[DFT-r2SCAN] WNbIrPt (Pmm2, No. 25): cell volume = 62.18 Å³, number of formula units Z = 1
[DFT-HSE06] CdZrZn2 (P4/mmm, No. 123): volume of the conventional unit cell (Z = 1) = 73.34 Å³
[SCAN] chalcopyrite CdSnP2: conventional cell volume (Z = 4) = 405.0 Å³
[DFT-r2SCAN] half-Heusler ErPdSb: unit cell volume = 277.1 Å³, number of formula units Z = 4
[PBE+D3(BJ)] In2TeSe (R3m, No. 160): unit cell volume (hexagonal axes) = 382.7 Å³, number of formula units Z = 3
[r²SCAN+rVV10] MnZnSb2 (P21/c): unit cell volume (Z = 4) = 381.9 Å³
[MACE-MPA-0 (machine-learned potential)] HfZrGe2O8 (P-42m): volume of the unit cell (12 atoms) = 131.3 Å³
[DFT-r2SCAN] LiCu2O2 (Pnma, No. 62): unit-cell volume (20 atoms) = 200.0 Å³
[DFT-r2SCAN] rock-salt BaPo: conventional cell volume = 373.4 Å³, number of atoms in the cell = 8, volume per atom = 46.68 Å³
[DFT-r2SCAN] Mg3Pt3Ga2 (Immm, No. 71): cell volume V (Z = 2) = 248.6 Å³
[DFT-r2SCAN] Ce3NdY2N6 (C2/m, No. 12): unit cell volume = 381.6 Å³, number of formula units Z = 2, volume per atom = 15.90 Å³
[DFT-PBEsol] Mn4RhAu3 (I4/mmm, No. 139) (remark: not the ground state): cell volume = 241.0 Å³, number of formula units Z = 2
[r²SCAN+U] CsFe2F7 (Cmcm): volume of the conventional unit cell (40 atoms) = 654.8 Å³
[DFT-r2SCAN] MgPtPb (F-43m, No. 216): unit-cell volume (12 atoms) = 267.0 Å³
[SOGGA] VWCr2 (Fm-3m): volume of the conventional unit cell (16 atoms) = 202.6 Å³, volume per atom = 12.66 Å³
[DFT-r2SCAN] SrFeO2Cl (C2/m, No. 12) (remark: not the ground state): cell volume (20 atoms) = 361.6 Å³